Calculated properties

* RbKEu2As2 (space group P4mm): HSE06 calculated min. direct gap 1.36 eV
* La4CrHfRu2O12 (space group P21/c), (010) slab: r2SCAN surface ionization potential 3.81 eV
* Pt2AgIn4 (space group R-3m): PBEsol (remark: without LO-TO splitting) highest phonon wavenumber at q = 0 (without LO–TO splitting) 173 1/cm
* Bi2SbTe (space group R-3m), (11-20) slab, 9.2 Å film: MGGAC (remark: doubtful) density of electronic states g(E) within roughly 0.2 eV on either side of the Fermi level 0.281 states/eV per atom
* In2Al2N3P (space group Cm): r2SCAN a 12.72 Å, b-axis length 3.507 Å, c 6.038 Å, density 4.901 g/cm3, average distance from each atom to its closest neighbor 2.019 Å, angle between the a and c axes of the conventional cell 116.2 deg
* CuCd3Br8 (space group C2/m): HSE06 calculated min. direct gap 2.15 eV
* bridgmanite (MgSiO3), (001) slab, top layer 2 O, then O, from the bulk band edges: HSE06 surface EA 0.39 eV
* Sr3Fe2O6 (space group R-3c): r²SCAN+U shifted to the HSE06 gap calculated onset–gap separation (E_onset − E_gap) 0.72 eV, direct-transition absorption onset at α = 10 × 10⁴ cm⁻¹ 3.58 eV, absorption coefficient at 589 nm from direct transitions 0.00 per μm, η_max of an ideal 0.5 μm thick solar cell (direct transitions only) 2.7 %